Computed values

compound	symmetry	method	result	lab value
Li4CoHfO6	C2	HSE06	maximum magnitude of the atomic-sphere moment μ(Co) 1.07 μB	-
Co2 O4 Si1	No. 62	HSE06	maximum magnitude of the atomic-sphere moment μ(Co) 2.63 μB	ordered moment 3.37 μB (olivine, single crystal, for Co, 2.5 K, Co2 site (x,1/4,z), total moment, single-crystal neutron diffraction)
Al1 Co1 O6 Pa1	No. 149	HSE06	maximum magnitude of the atomic-sphere moment μ(Co) 1.00 μB	-
Bi1 Cl6 Cr1 Rb1	No. 5	HSE06	maximum magnitude of the atomic-sphere moment μ(Cr) 3.46 μB	-
Ge2W9O27	Cm	HSE06	maximum magnitude of the atomic-sphere moment μ(W) 0.35 μB	-
Cl7 Mo2 N1	No. 2	HSE06	maximum magnitude of the atomic-sphere moment μ(Mo) 0.88 μB; maximum magnitude of the atomic-sphere moment μ(N) 0.23 μB	-
TlCu(CO3)(OH)	No. 176	HSE06	maximum magnitude of the atomic-sphere moment μ(Cu) 0.77 μB	-
Li2Mn3GeO8	C2/m	HSE06	maximum magnitude of the atomic-sphere moment μ(Mn) 3.35 μB	-
NaMg2MnBr8	P2/m	HSE06	maximum magnitude of the atomic-sphere moment μ(Mn) 4.03 μB	-
α-Sr2CrO4	No. 139	HSE06	maximum magnitude of the atomic-sphere moment μ(Cr) 1.68 μB	-
Fe3 Na1 O12 V3	No. 1	HSE06	maximum magnitude of the atomic-sphere moment μ(Fe) 4.03 μB; maximum magnitude of the atomic-sphere moment μ(O) 0.15 μB	-
Ir1 K3 Na1 O6	No. 167	HSE06	maximum magnitude of the atomic-sphere moment μ(Ir) 0.46 μB; maximum magnitude of the atomic-sphere moment μ(O) 0.34 μB	-
Am1 Eu3 Mn2 O8	No. 38	HSE06	maximum magnitude of the atomic-sphere moment μ(Eu) 6.39 μB; maximum magnitude of the atomic-sphere moment μ(Am) 5.39 μB; maximum magnitude of the atomic-sphere moment μ(Mn) 3.39 μB	-
Cl8 K5 Ti1	No. 65	HSE06	maximum magnitude of the atomic-sphere moment μ(Ti) 0.84 μB	-
Co19 Cu5 O32	No. 8	HSE06	maximum magnitude of the atomic-sphere moment μ(Co) 2.48 μB; maximum magnitude of the atomic-sphere moment μ(Cu) 0.75 μB	-
Co6OF11	Cm	HSE06	maximum magnitude of the atomic-sphere moment μ(Co) 2.87 μB; maximum magnitude of the atomic-sphere moment μ(O) 0.36 μB	-